Simulation summary

1. Sn3Rh5 in Pbam: DFT-r2SCAN cell volume V (Z = 2) 255.7 Å³
2. ordered Zn0.5Hg0.5Se in P-4m2: PBEsol+D3(BJ) volume of the conventional unit cell 196.7 Å³, number of atoms in the cell 8
3. Y2MgTe4 in R-3m: optB88-vdW cell volume V (hexagonal axes) 679.6 Å³, number of formula units Z 3
4. antifluorite K2ReCl6 in Fm-3m: DFT-r2SCAN (remark: not the ground state) unit cell volume (36 atoms) 955.3 Å³, volume per atom 26.54 Å³
5. AgInIr4O8 in F-43m: DFT-PBE conventional cell volume 731.7 Å³, number of formula units Z 4
6. CdHgS2 in P-4m2: BLYP unit-cell volume 113.3 Å³, number of formula units Z 1, volume per atom 28.33 Å³
7. AlGaS3 in R32: DFT-PBEsol cell volume V (hexagonal axes) 525.4 Å³, number of atoms in the cell 30
8. PtNi7 in P-6m2: MEAM (force field) unit cell volume 92.09 Å³, number of atoms in the cell 8
9. NiBa in P6_3/mmc: DFT-HSE06 volume of the unit cell (4 atoms) 109.6 Å³
10. PtBaTl2O4 in I-4m2: AM05 cell volume V 283.7 Å³, number of atoms in the cell 16
11. LaMnPS in P4/nmm: MACE-MPA-0 (machine-learned potential) (remark: doubtful: it relaxed to a cell whose proportions differ from the given one's by over 8%) conventional cell volume 147.8 Å³, number of atoms in the cell 8
12. Zn2RhScLa2 in I4/mmm: DFT-PBEsol unit cell volume (Z = 4) 524.1 Å³, volume per atom 21.84 Å³
13. Pt2La2Te in P4/mbm: r2SCAN+rVV10 cell volume 248.6 Å³, number of formula units Z 2
14. CoAuO2 in R-3m: r2SCAN+rVV10 volume of the unit cell (hexagonal axes, Z = 3) 130.0 Å³, volume per atom 10.83 Å³
15. Sn2Ir in Fm-3m: vdW-DF-cx volume of the conventional unit cell 257.3 Å³, number of formula units Z 4, volume per atom 21.44 Å³
16. C10H16ClNO in P21: r2SCAN+rVV10 unit-cell volume 519.7 Å³, number of atoms in the cell 58
17. NiBr2 in R-3m: DFT (LDA) volume of the unit cell (hexagonal axes) 191.6 Å³, number of atoms in the cell 9
18. Au2CuY in P4/mmm: DFT-r2SCAN unit cell volume (Z = 1) 76.24 Å³
19. ZrMgK2S4 in P2/m: PET-MAD-S 1.6 (machine-learned potential) volume of the conventional unit cell (Z = 1) 184.3 Å³
20. PrCsF4 in Pnma: r2SCAN+rVV10 unit cell volume (24 atoms) 415.9 Å³
21. Ta4WRe in P4/mmm: DFT (LDA) unit cell volume (Z = 1) 97.70 Å³
22. WTe2 in Pmn21: PBE+D3(BJ) unit cell volume 294.3 Å³, number of formula units Z 4
23. La6Te4SO in C2/m: DFT-HSE06 unit cell volume 695.4 Å³, number of formula units Z 2
24. HfSrO3 in R-3: DFT-r2SCAN conventional cell volume (hexagonal axes, 30 atoms) 443.8 Å³